Simulation summary

Within r²SCAN+rVV10, Al$_3$AsS$_3$ (space group #20) is found to have a cell volume of 614.9 Å³, a number of atoms in the cell of 28 and a volume per atom of 21.96 Å³.
YPd$_2$Zn (space group #166) was studied in PET-OMAD-S (machine-learned potential), where its unit cell volume (hexagonal axes) equals 215.9 Å³, its number of formula units Z equals 3 and its volume per atom equals 17.99 Å³.